{"compound": "Na3TeF", "space_group": "Pm-3m", "method": "HSE06+D3", "net moment per formula unit [μB]": 0.00}
{"compound": "Fe10Ga5Si", "space_group": "Immm", "method": "PBEsol", "remark": "another spin order may be lower", "magnetic moment [μB per formula unit]": 16.81}
{"compound": "PdNi", "space_group": "Pmmn", "method": "vdW-DF-cx", "remark": "another spin order may be lower", "net moment per formula unit [μB]": 1.04}
{"compound": "Y2Ni2Si2I", "space_group": "I4/mmm", "method": "r2SCAN+rVV10", "total magnetic moment per formula unit [μB]": 0.00}
{"compound": "Fe3Ni2", "space_group": "P4/mmm", "method": "PBE", "remark": "doubtful", "magnetic moment per formula unit [μB]": 8.95}
{"compound": "Ni4TiGeO8", "space_group": "Cm", "method": "r2SCAN+U", "net moment [μB per formula unit]": 4.00}
{"compound": "Sr2AgRhO5", "space_group": "Cmcm", "method": "r2SCAN", "net magnetic moment per formula unit [μB]": 0.00}
{"compound": "BaLa4Si3O13", "space_group": "P6_3", "method": "r2SCAN", "net moment per formula unit [μB]": 0.00}
{"compound": "LaY2Co", "space_group": "Pnma", "method": "r2SCAN", "net magnetic moment [μB/formula unit]": 0.2}
{"compound": "NiB2S2", "space_group": "P3m1", "method": "PBE", "magnetic moment [μB per formula unit]": 0.00}
{"compound": "CsDyHgTe3", "space_group": "Cmcm", "method": "r2SCAN+rVV10", "remark": "4f moments left out", "total spin moment [μB/formula unit]": 0.00}
{"compound": "KMnFeAs2", "space_group": "Cmme", "method": "PBEsol", "remark": "another spin order may be lower", "magnetic moment [μB/formula unit]": 2.70}
{"compound": "Ti2Ni3Pd3", "space_group": "P3m1", "method": "r2SCAN", "magnetic moment [μB/formula unit]": 0.00}
{"compound": "Ca3Co13B2", "space_group": "P6/mmm", "method": "PBE", "remark": "another spin order may be lower", "magnetic moment per formula unit [μB]": 16.78}
{"compound": "Ba2FeRh4B4", "space_group": "Fmmm", "method": "r2SCAN", "total magnetic moment [μB/formula unit]": 0.00}
{"compound": "Sr2GaMoO6", "space_group": "I4/m", "method": "r2SCAN+U", "total spin moment [μB/formula unit]": 0.00}
{"compound": "C24H32N2NiO10", "space_group": "P-1", "method": "r2SCAN+rVV10", "total spin moment per formula unit [μB]": 2.00}
{"compound": "L12 PtNi3", "method": "LDA", "magnetic moment [μB/formula unit]": 2.07}
{"compound": "Nb4Si3", "space_group": "Cmcm", "method": "r2SCAN", "net magnetic moment per formula unit [μB]": 0.00}
{"compound": "Y5Fe2Co3Ga", "space_group": "Cmcm", "method": "PBE", "remark": "another spin order may be lower", "magnetic moment [μB per formula unit]": 3.44}
{"compound": "Rb3NiPd2F9", "space_group": "P4/mmm", "method": "r2SCAN+U", "net magnetic moment per formula unit [μB]": 0.00}
{"compound": "MoAlB MAB phase", "space_group": "Cmcm", "method": "r2SCAN", "net magnetic moment per formula unit [μB]": 0.00}
{"compound": "Ta2RuFe3", "space_group": "P6_3/mmc", "method": "HSE06", "remark": "other calculations of this phase find no net moment", "magnetic moment [μB/formula unit]": 9.08}
{"compound": "Gd2Bi2S3O3", "space_group": "Cm", "method": "HSE06", "remark": "another spin order may be lower", "magnetic moment [μB/formula unit]": 14.0}
{"compound": "CaMg4SnBi2", "space_group": "P63/mmc", "method": "HSE06", "net moment [μB/formula unit]": 0.00}
{"compound": "Mo6Se7", "space_group": "P1", "method": "r2SCAN", "magnetic moment [μB/formula unit]": 0.00}
{"compound": "U2BiN2", "space_group": "I4/mmm", "method": "r2SCAN", "magnetic moment per formula unit [μB]": 3.18}
{"compound": "Ba2Y2S5", "space_group": "C2/m", "method": "PBE", "total magnetic moment [μB/formula unit]": 0.00}
{"compound": "Ba3InPu2O9", "space_group": "P1", "method": "r2SCAN+U", "magnetic moment [μB per formula unit]": 0.00}
{"compound": "LaGaAlH", "space_group": "P3m1", "method": "r2SCAN", "magnetic moment [μB/formula unit]": 0.00}
{"compound": "CIPS (CIPS)", "method": "r2SCAN+rVV10", "total spin moment per formula unit [μB]": 0.00}
{"compound": "Lu5GaTe4", "space_group": "I4/m", "method": "r2SCAN", "net magnetic moment [μB/formula unit]": 0.00}